* monoclinic Sr$_2$Cu(PO$_4$)$_2$ (space group C2/m): r2SCAN formation energy from the elements -2.7 eV atom⁻¹
* Sc2InC (space group R3m): r2SCAN (remark: without LO-TO splitting) highest optical phonon frequency at Γ 515 cm⁻¹
* monoclinic C$_{10}$H$_{18}$ (space group P2$_1$/c): r2SCAN+rVV10 closest C–H contact distance 1.08 Å
* Fm-3m Cu(110) on Pm-3m SrZrO3(110), fit 2: r2SCAN+rVV10 minimum distance across the interface d$_{min}$ 1.88 Å, interfacial dipole energy 1.24 eV
* SrEuTe2 (space group R-3m): r2SCAN+rVV10 ε$_1$ at 633 nm 6.5, optical dielectric constant (imaginary part, 633 nm) 0.79
* monoclinic Sr$_6$GaRu$_2$O$_{12}$ (space group C2/m): r2SCAN calculated full band gap of the gapped spin channel 2.01 eV
* orthorhombic Cu$_2$HgGeTe$_2$S$_2$ (space group Fmm2): r2SCAN vibrational free energy F$_{vib}$ at T = 50 K 26 meV/atom, vibrational free energy F$_{vib}$ at T = 100 K 19 meV/atom, vibrational free energy F$_{vib}$ at T = 200 K -6 meV/atom, vibrational free energy F$_{vib}$ at T = 298 K -43 meV/atom, vibrational free energy F$_{vib}$ at T = 600 K -198 meV/atom, vibrational free energy F$_{vib}$ at T = 1000 K -463 meV/atom
* Mo4Cu3O12 (space group Im-3): BEEF-vdW average DOS within approximately ±0.4 eV of the Fermi level 0.328 states/eV per atom
* orthorhombic CsKAgAs (space group Ama2): HSE06 formation energy from the elements -0.4 eV atom⁻¹
* hexagonal HfNi$_2$Zn (space group P6$_3$/mmc): r2SCAN bandwidth of hyperbolic dispersion 0.00 eV, mean imaginary dielectric constant ε₂ due to interband transitions at wavelengths of 800 to 2500 nm 35
* tetragonal In$_2$SnF$_4$ (space group I4/mmm), at the lattice parameters of In$_2$PbF$_4$: r2SCAN+rVV10 (remark: without LO-TO splitting) highest optical phonon frequency at Γ 328 cm⁻¹
* tetragonal PdAu$_2$Zn$_3$ (space group P4/mmm): r2SCAN Bader volume averaged over Pd sites 16.9 Å^3, Bader volume averaged over Au sites 19.9 Å^3, Bader volume averaged over Zn sites 11.3 Å^3
* orthorhombic MgPd$_5$P$_2$ (space group Immm): r2SCAN closest Pd–P contact distance 2.28 Å, closest Mg–Pd contact distance 2.90 Å
* MgCu2-type PuAl$_2$: HSE06 (remark: not the ground state) spin polarisation of the electronic states near the Fermi level 56.91 %, highest spin moment of any atom 5.267 μB
* tetragonal Mg$_2$Rh$_2$Al (space group P4/mbm): r2SCAN 4d-projected electron count per Rh site in the occupied bands 8.7, centroid of the occupied Rh 4d PDOS (E$_F$ = 0) -2.69 eV, 3p-projected electron count per Al site in the occupied bands 2.4, centroid of the occupied Al 3p PDOS (E$_F$ = 0) -3.38 eV
* orthorhombic Ba$_5$P$_2$OS (space group Cmc2$_1$): r2SCAN powder SHG coefficient 17.6 pm/V, maximum second-order NLO coefficient d for co-polarized fundamental and SH waves 29.6 pm/V, Miller δ 0.098 pm/V